Compound, Space group, Case, Theory, Cell spin magnetic moment [μB], Maximum spin magnetic moment on a single atom [μB]
orthorhombic VSe (vanadium selenide), Cmcm, "point defect Ta_V, 1 of 16 replaced", r²SCAN+D3(BJ), 0.000, 2.544
fergusonite YNbO4, C2/c, "Li substituting for Nb, 1 in 8", r2SCAN meta-GGA, 4, 0.783